Calculated properties

Calculations on a film of cubic CuBr(110) on cubic InP(110) with r2SCAN+rVV10 yield a work of separation of 1.00 J/m², a shortest distance across of 2.18 Å and an interface dipole of 0.105 eV.
With r2SCAN+rVV10, we obtain for I41/amd TiO2(112) on I-42d ZnGeAs2(100) a work of separation of 0.61 J/m², a shortest distance across of 1.81 Å and an interface dipole of 0.88 eV.
With r2SCAN+rVV10, we obtain for a film of cubic TlBr(100) on hexagonal ZnS(10-10) a work of separation of 0.40 J/m², a shortest distance across of 2.49 Å and an interface dipole of -1.57 eV.
Calculations on a film of tetragonal FeNi(101) on CrB-type TaB(001) with r2SCAN+rVV10 yield a work of separation of 4.73 J/m², a shortest distance across of 2.08 Å and a contact potential of 1.34 eV.
With r2SCAN+rVV10, we obtain for a film of hexagonal WS2(0001) on rhombohedral MoS2(0001) a work of separation of 0.363 J/m², a shortest distance across of 3.54 Å and an interface dipole of -0.0322 eV.
Calculations on a film of MoSi2-type OsAl2(001) on cubic MgRh2O4(100) with r2SCAN+rVV10 yield a work of separation of 4.34 J/m², a shortest distance across of 1.70 Å and an interface dipole of -1.74 eV.
With r2SCAN+rVV10, we obtain for a film of cubic BaF2(111) on tetragonal CaMoO4(001) a work of separation of 0.738 J/m², a shortest distance across of 2.26 Å and an interface dipole of -1.14 eV.
Calculations on a film of cubic BAs(110) on orthorhombic Ag2SO4(011) with r2SCAN+rVV10 yield a work of separation of 1.19 J/m², a shortest distance across of 1.48 Å and an interface dipole of 0.182 eV.
With r2SCAN+rVV10, we obtain for P63mc AlN(10-10) on I41/a BaAu2O4(100) a work of separation of 2.54 J/m², a shortest distance across of 1.72 Å and an interface dipole of -0.63 eV.
With r2SCAN+rVV10, we obtain for a film of rock-salt ThSe(100) on cubic BP(110) (remark: this method failed a lab check: work of separation) a work of separation of 1.59 J/m².
With r2SCAN+rVV10, we obtain for a film of hexagonal TaSi2(10-10) on tetragonal Nb4O5(100) a work of separation of 4.39 J/m², a shortest distance across of 1.99 Å and a contact potential of -0.374 eV.
Calculations on a film of layered antiperovskite Na4OI2(001) on tetragonal AuI(001) with r2SCAN+rVV10 yield a work of separation of 0.163 J/m², a shortest distance across of 3.68 Å and an interface dipole of -0.0380 eV.
With r2SCAN+rVV10, we obtain for a film of cubic TaN(100) on orthorhombic BeSiN2(010) (remark: this method failed a lab check: work of separation) a work of separation of 2.43 J/m².
With r2SCAN+rVV10, we obtain for Pm-3n Nb3Sn(100) on Fm-3m BaSe(100) (remark: this method failed a lab check: work of separation) a work of separation of 1.02 J/m².
With r2SCAN+rVV10, we obtain for a film of orthorhombic CsCuO(010) on half-Heusler YNiSb(110), lattice match 2 a work of separation of 0.576 J/m², a shortest distance across of 2.15 Å and an interface dipole of -2.92 eV.
With r2SCAN+rVV10, we obtain for the Zn(0001)/BaO-ended BaZrO3(001) (cubic perovskite structure) interface (remark: this method failed a lab check: a work of adhesion's change between two substrates) a work of separation of 0.800 J/m², a work of adhesion (at most twice the metal's surface energy) of 0.796 J/m² and a contact angle of 67.7 degrees.
With r2SCAN+rVV10, we obtain for Fm-3m TiN(100) on R-3m NaScO2(10-14) (remark: this method failed a lab check: work of separation) a work of separation of 0.565 J/m².
With r2SCAN+rVV10, we obtain for a film of TiO2(112) [I4_1/amd] on orthorhombic AlGaN2(100) [wurtzite (11-20)] a work of separation of 2.88 J/m², a shortest distance across of 1.75 Å and an interface dipole of 1.10 eV.
With r2SCAN+rVV10, we obtain for the Ta(110)/YOF(0001) (rhombohedral oxyfluoride structure) interface (remark: this method failed a lab check: a work of adhesion's change between two substrates) a work of separation of 0.620 J/m², a work of adhesion (at most twice the metal's surface energy) of 0.620 J/m² and a contact angle of 142 degrees.
Calculations on a film of cubic RbMnF3(100) on monoclinic Ba2ZnO3(001) with r2SCAN+rVV10 yield a work of separation of 0.95 J/m², a shortest distance across of 1.94 Å and an interface dipole of 0.62 eV.
Calculations on a film of NiAs-type RhTe(10-10) on bcc W(110) with r2SCAN+rVV10 yield a work of separation of 3.67 J/m², a shortest distance across of 2.58 Å and a contact potential of -0.208 eV.
Calculations on a film of cubic ScPt3(100) on rock-salt LiF(100), lattice match 2 with r2SCAN+rVV10 (remark: this method failed a lab check: work of separation) yield a work of separation of 0.492 J/m².
With r2SCAN+rVV10, we obtain for the Al3Sc(111)/LiF(001) (rock salt structure) interface (remark: this method failed a lab check: a work of adhesion's change between two substrates) a work of separation of 0.34 J/m², a work of adhesion (at most twice the metal's surface energy) of 0.34 J/m² and a contact angle of 141 degrees.
Calculations on the In(101)/V2C(111) (ζ-Fe2N structure) interface with r2SCAN+rVV10 yield a work of separation of 2.38 J/m², a work of adhesion (at most twice the metal's surface energy) of 1.03 J/m², a contact angle of 0 degrees and a spacing of 1.69 Å.